DFT results

compound & space group & functional & result \\
\hline
orthorhombic KAcHf2O6 (potassium actinium hafnium oxide) & Pmn2_1, No. 31 & PBEsol & magnetic moment 0.00 μB per formula unit \\
cubic La-Y-Mn compound LaYMn4 & F-43m, No. 216 & r2SCAN & M_tot 0.00 μB per formula unit \\